DFT results

self-consistent phonons (a learned potential corrected by r2SCAN+rVV10, on DFT's structure as the potential relaxed it when warm) run on SrSn4Te5 (strontium tin telluride) (space group I4/m), temperature: 600 finished: lowest static frequency in the superlattice at 600 K by SCPH in a potential corrected to r2SCAN = 19 cm⁻¹, static frequency of the softest mode that doubles the cell at 600 K by SCPH in a potential corrected to r2SCAN = 26 cm⁻¹, static frequency of the lowest optical mode at Γ at 600 K by SCPH in a potential corrected to r2SCAN = 36 cm⁻¹, static frequency of the lowest optical mode at Γ, if it's polar, at 600 K by SCPH in a potential corrected to r2SCAN = 36 cm⁻¹, anharmonicity σ at 600 K by SCPH in a potential corrected to r2SCAN+rVV10 = 0.49, volume at 600 K by SCPH in a potential corrected to r2SCAN = 34.20 Å³ per atom